Computed values

compound & symmetry & case & theory & result & measured \\
\hline
Au$_{2}$InGa$_{2}$ & P6$_{3}$/mmc & - & r²SCAN & density 10.68 g/cm³; energy above competing phases -18 meV/atom; cohesive energy 3.25 eV/atom; states at Fermi level 0.32 per eV per atom & - \\
Sm2MnTiO6 & P21/c & - & HSE06 & density 6.86 g/cm³; energy above competing phases 16 meV/atom & - \\
LuNi2B2C & I4/mmm & - & r²SCAN & density 8.68 g/cm³; energy above competing phases -19 meV/atom; cohesive energy 6.16 eV/atom; states at Fermi level 0.55 per eV per atom & - \\
BaCaIrH$_{5}$ & P4/nmm & - & r²SCAN & density 5.53 g/cm³; cohesive energy 3.53 eV/atom & - \\
K$_{2}$Ga$_{2}$As$_{2}$O$_{7}$ & R$\bar{3}$m & - & r²SCAN & density 3.48 g/cm³; energy above competing phases 23 meV/atom; cohesive energy 4.36 eV/atom & - \\
gamma'-MoC & P63/mmc & - & r²SCAN & density 8.57 g/cm³; energy above competing phases 231 meV/atom; cohesive energy 6.55 eV/atom; states at Fermi level 0.67 per eV per atom & MoC (hexagonal): density = 9150 kg/m³ \\
FeCrS$_{3}$ & C2/m & - & r²SCAN & density 3.66 g/cm³; energy above competing phases 68 meV/atom; cohesive energy 4.14 eV/atom & - \\
CsCl-type CeAl & - & - & r²SCAN & density 5.38 g/cm³; states at Fermi level 0.20 per eV per atom & CeAl (CeAl type, Cmcm): density = 5.43 g/cm³ (from lattice constants) \\
Ag$_{3}$NbSe$_{4}$ & I$\bar{4}$2m & - & r²SCAN+rVV10 & density 5.79 g/cm³; cohesive energy 3.76 eV/atom & - \\
orthorhombic mercury oxide & - & - & r²SCAN+rVV10 & density 10.59 g/cm³; cohesive energy 2.21 eV/atom & density = 11.14 g/cm³ (montroydite, orthorhombic), cohesive energy = 401.32 kJ/mol (298 K) \\
Zr$_{2}$Rh & Fddd & - & r²SCAN & density 7.97 g/cm³; energy above competing phases 8 meV/atom; cohesive energy 6.19 eV/atom; states at Fermi level 1.09 per eV per atom & - \\
Sr$_{2}$VWO$_{6}$ & I4/m & - & r²SCAN & density 6.84 g/cm³; energy above competing phases -25 meV/atom; cohesive energy 6.25 eV/atom; states at Fermi level 0.07 per eV per atom & - \\
NbAuAl & Cmcm & - & r²SCAN & density 10.67 g/cm³; cohesive energy 4.88 eV/atom; states at Fermi level 0.46 per eV per atom & - \\
Li5Fe3S6 & Cm & - & r²SCAN & density 2.63 g/cm³; energy above competing phases 19 meV/atom; cohesive energy 3.89 eV/atom & - \\
Cs$_{2}$CdBr$_{2}$Cl$_{2}$ & P2$_{1}$/m & - & r²SCAN+rVV10 & density 3.90 g/cm³; energy above competing phases 49 meV/atom; cohesive energy 3.01 eV/atom & - \\
Na$_{5}$VO$_{4}$(SO$_{4}$) & P$\bar{4}$2m & - & r²SCAN & density 2.37 g/cm³; cohesive energy 4.51 eV/atom & - \\
cesium hexafluoroniobate & R$\bar{3}$ & - & r²SCAN+rVV10 & density 4.12 g/cm³; energy above competing phases -39 meV/atom; cohesive energy 5.06 eV/atom & - \\
delta-titanium dihydride & - & - & PBEsol & density 3.954 g/cm³; mean distance to the nearest neighbour 1.895 Å; lattice constant a 4.376 Å; mean distance from the Ti site to its 8 nearest neighbours 1.895 Å & density = 3.738 g/cm³ (fcc, X-ray density), a = 4.46 Å (face-centered cubic, hydrogen-rich phase, composition presumed TiH2) \\
PbMn$_{2}$O$_{4}$ & P$\bar{1}$ & - & r²SCAN+U+rVV10 & density 6.99 g/cm³; energy above competing phases 22 meV/atom & - \\
CaGaAlAs$_{2}$ & P6$_{3}$mc & - & r²SCAN+rVV10 & density 4.18 g/cm³; energy above competing phases 27 meV/atom; cohesive energy 3.83 eV/atom & - \\
HP-LaPtSn & - & non-spin-polarized & PBE & density 10.35 g/cm³; cohesive energy 5.38 eV/atom; states at Fermi level 0.32 per eV per atom & - \\
PBr$_{3}$Cl$_{14}$ & R3 & - & r²SCAN+D4 & density 2.50 g/cm³ & - \\
sodium yttrium carbonate & Pmc2$_{1}$ & - & r²SCAN & density 3.43 g/cm³; energy above competing phases 13 meV/atom; cohesive energy 6.02 eV/atom & - \\
TiIrSn & C2/m & - & r²SCAN & density 10.35 g/cm³; cohesive energy 5.68 eV/atom; states at Fermi level 0.047 per eV per atom & - \\
Rb2AuNbS4 & P21/m & - & r²SCAN+rVV10 & density 4.22 g/cm³; energy above competing phases 3 meV/atom; cohesive energy 4.22 eV/atom & - \\
Sm$_{6}$Cu$_{16}$Al$_{7}$ & Cm & - & r²SCAN & density 7.34 g/cm³; energy above competing phases 31 meV/atom; states at Fermi level 0.49 per eV per atom & - \\
NiPdO$_{2}$ & R$\bar{3}$m & - & PBEsol & density 7.84 g/cm³; states at Fermi level 0.48 per eV per atom & - \\
LaCBr & C2/m & - & r²SCAN+rVV10 & density 5.08 g/cm³; energy above competing phases 25 meV/atom; cohesive energy 5.79 eV/atom; states at Fermi level 0.37 per eV per atom & - \\
cesium silver indium bromide & P4/mmm & - & HSEsol & density 4.85 g/cm³; energy above competing phases 52 meV/atom & - \\
K$_{6}$Li$_{8}$Sb$_{3}$ & P$\bar{3}$m1 & - & r²SCAN & density 1.74 g/cm³; energy above competing phases 26 meV/atom; cohesive energy 1.98 eV/atom & - \\
Ca$_{2}$LaPd & Pnma & - & r²SCAN & density 4.19 g/cm³; energy above competing phases 37 meV/atom; cohesive energy 3.45 eV/atom; states at Fermi level 0.99 per eV per atom & - \\
Sr3PbN & Pm-3m & - & PBE & density 5.44 g/cm³; energy above competing phases -48 meV/atom; cohesive energy 3.20 eV/atom; states at Fermi level 0.91 per eV per atom & - \\